Computed values

r2SCAN meta-GGA gives kyawthuite (bismuth antimonate) an incompressibility of 99 GPa. PET-OMat-S (machine-learned potential) predicts that TaNi5 [#65] has an incompressibility of 206 GPa. r2SCAN meta-GGA predicts that FeIr5 [P2/m] has an incompressibility of 331 GPa. r2SCAN+U gives KNiAl2(PO4)3·2H2O [#15] an incompressibility of 85 GPa. r2SCAN meta-GGA predicts that AgMg2AlSe4 [#121] has an incompressibility of 54 GPa. r2SCAN meta-GGA predicts that HfZn2Al3 [#65] has an incompressibility of 105 GPa. r2SCAN meta-GGA gives CrMnAlC [#164] an incompressibility of 167 GPa. r2SCAN+U gives Ni3PtO2(BO3)2 [#12] an incompressibility of 180 GPa. r2SCAN meta-GGA gives Ni5BeGa2B2 [#127] an incompressibility of 201 GPa. r2SCAN meta-GGA gives CuCoHfS4 [#74] an incompressibility of 101 GPa. r2SCAN meta-GGA predicts that Ti5Si3C [#193] has an incompressibility of 161 GPa. r2SCAN meta-GGA gives Sm2Tl [#59] an incompressibility of 54 GPa. DFT (PBEsol) predicts that Ag2ZrP2 [P-3m1] has an incompressibility of 121 GPa. DFT (PBEsol) predicts that Ta2O5 (tantalum(V) oxide) [#12] has an incompressibility of 67 GPa. r2SCAN meta-GGA gives LiFe3Ni3SiP3 [#187] an incompressibility of 140 GPa. r2SCAN meta-GGA gives YSc3S6 [#11] an incompressibility of 82 GPa. rVV10 predicts that Mo2Br7Cl [#8] has an incompressibility of 23 GPa. r2SCAN meta-GGA predicts that V3Mo2Rh [#123] has an incompressibility of 239 GPa. r2SCAN+U+rVV10 gives Mn5VO12 [#12] an incompressibility of 78 GPa. r2SCAN meta-GGA gives Pd6SiSb2 [#189] an incompressibility of 142 GPa. r2SCAN meta-GGA gives L12 TiPd3 [#221] an incompressibility of 199 GPa. r2SCAN meta-GGA gives Ba7Nb6O21 [R-3m] an incompressibility of 137 GPa. r2SCAN meta-GGA gives K3TbSi2O7 [#193] an incompressibility of 96 GPa. MACE-MPA-0 (machine-learned potential) gives Rh2CoAl4 [#166] an incompressibility of 154 GPa. r2SCAN meta-GGA predicts that CaNi2Zn5 [Immm] has an incompressibility of 69 GPa. r2SCAN+U predicts that 8H-BaMnO3 [P63/mmc] has an incompressibility of 113 GPa. WC gives Cs5AgAs2 [R-3m] an incompressibility of 18 GPa. r2SCAN meta-GGA gives Sr5Ti2N6 [#15] an incompressibility of 72 GPa. r2SCAN meta-GGA predicts that Cu2BS3 [#9] has an incompressibility of 106 GPa. PET-OMAD-S (machine-learned potential) predicts that W3Ru5 [P-6m2] has an incompressibility of 330 GPa. r2SCAN meta-GGA predicts that Fe3Ni [#10] has an incompressibility of 187 GPa. r2SCAN meta-GGA gives La4Zn2O [I4/mmm] an incompressibility of 58 GPa.